When γ-Zn3(PO4)2 [P21/c] (at 300 K) is calculated with r²SCAN, the Λ_median of heat-carrying phonons is 5.3 nm, the v_median of heat-carrying phonons is 2.3 km s⁻¹ and the median phonon scattering time for heat-carrying modes is 2.1 ps. We ran r²SCAN on ordered ZnSe0.5S0.5 [P-4m2] (T = 600 K) and found that its Λ_median of heat-carrying phonons is 120 nm, its v_median of heat-carrying phonons is 2.6 km s⁻¹ and its median phonon scattering time for heat-carrying modes is 35 ps. We ran r²SCAN on ordered In0.75Ga0.25N [Cm] (T = 600 K) and found that its Λ_median of heat-carrying phonons is 93 nm, its v_median of heat-carrying phonons is 2.7 km s⁻¹ and its median phonon scattering time for heat-carrying modes is 32 ps. We ran r²SCAN+rVV10 on La2 O1 Te2 [Ibam] (T = 300 K) and found that its Λ_median of heat-carrying phonons is 21 nm, its v_median of heat-carrying phonons is 1.9 km s⁻¹ and its median phonon scattering time for heat-carrying modes is 9.4 ps. We ran r²SCAN on Ca2YW2O8(AsO4) [I41/a] (at 300 K) and found that its Λ_median of heat-carrying phonons is 11 nm, its v_median of heat-carrying phonons is 2.3 km s⁻¹ and its median phonon scattering time for heat-carrying modes is 4.7 ps. When Li2PdP2O7 [Imma] (at 300 K) is calculated with r²SCAN, the Λ_median of heat-carrying phonons is 34 nm, the v_median of heat-carrying phonons is 2.4 km s⁻¹ and the median phonon scattering time for heat-carrying modes is 12 ps. When As1 Ca1 Na1 O4 [Pnma] (T = 300 K) is calculated with r²SCAN, the Λ_median of heat-carrying phonons is 23 nm, the v_median of heat-carrying phonons is 2.9 km s⁻¹ and the median phonon scattering time for heat-carrying modes is 7.4 ps. We ran r²SCAN+U on HfV2O6 [C2/m] (at 300 K) and found that its Λ_median of heat-carrying phonons is 37 nm, its v_median of heat-carrying phonons is 3.0 km s⁻¹ and its median phonon scattering time for heat-carrying modes is 10 ps. We ran r²SCAN on CuScOTe [P4/nmm] (at 300 K) and found that its Λ_median of heat-carrying phonons is 2.5 nm, its v_median of heat-carrying phonons is 2.6 km s⁻¹ and its median phonon scattering time for heat-carrying modes is 0.85 ps. We ran r²SCAN on o-MgB12C2 (T = 300 K) and found that its Λ_median of heat-carrying phonons is 110 nm, its v_median of heat-carrying phonons is 7.9 km s⁻¹ and its median phonon scattering time for heat-carrying modes is 16 ps. When WTeSe [P-6m2] (at 300 K) is calculated with r²SCAN+rVV10, the Λ_median of heat-carrying phonons is 110 nm, the v_median of heat-carrying phonons is 2.3 km s⁻¹ and the median phonon scattering time for heat-carrying modes is 41 ps. We ran r²SCAN+rVV10 on thorium nitride iodide (ThNI) [P4/nmm] (T = 300 K) and found that its Λ_median of heat-carrying phonons is 32 nm, its v_median of heat-carrying phonons is 2.2 km s⁻¹ and its median phonon scattering time for heat-carrying modes is 17 ps.